DFT results

compound & symmetry & theory & r2SCAN superconducting transition temperature from isotropic Eliashberg theory including any spin-orbit correction [K] \\
\hline
rhombohedral V$_3$N$_2$ & R-3c, #167 & isotropic Eliashberg theory in r²SCAN & 9.7 \\